Simulation summary

| crystal | space group | theory | remark | result |
|---|---|---|---|---|
| Sr6NdAl7O18 | R-3, no. 148 | r2SCAN | - | unit cell volume (hexagonal axes, Z = 3) 1280 Å³ |
| ZnCNi3 | Pm-3m, no. 221 | PBE | - | conventional cell volume (5 atoms) 53.68 Å³ |
| YScFe4 | F-43m, no. 216 | SevenNet-0 (machine-learned potential) | - | conventional cell volume 365.2 Å³; number of formula units Z 4 |
| Y2FeS4 | Cm | r2SCAN+rVV10 | - | cell volume (Z = 16) 2367 Å³ |
| CaPbTe2 | R-3m, no. 166 | r2SCAN | - | unit cell volume (hexagonal axes) 407.6 Å³; number of atoms in the cell 12 |
| NdMnO4 | I41/amd | r2SCAN+U | - | unit cell volume (24 atoms) 342.5 Å³; volume per atom 14.27 Å³ |
| LuTi3N4 | P63/mmc, no. 194 | PBEsol | - | unit cell volume 160.9 Å³; number of formula units Z 2 |
| Al3GaGe4O14 | P1, no. 1 | SevenNet-l3i5 (machine-learned potential) | - | unit cell volume 265.4 Å³; number of atoms in the cell 22 |
| CrWN2 | R-3m, no. 166 | PBEsol | not the ground state | unit cell volume (hexagonal axes, Z = 3) 112.2 Å³ |
| ScSnH5 | Immm, no. 71 | PBEsol | - | volume of the unit cell 177.2 Å³; number of formula units Z 2 |
| Li2La3AmSb2O12 | P1, no. 1 | r2SCAN | - | volume of the unit cell (Z = 1) 255.2 Å³; volume per atom 12.76 Å³ |
| Ga2In2BN5 | Imm2, no. 44 | MACE-MPA-0 (machine-learned potential) | - | unit cell volume 235.0 Å³; number of formula units Z 2 |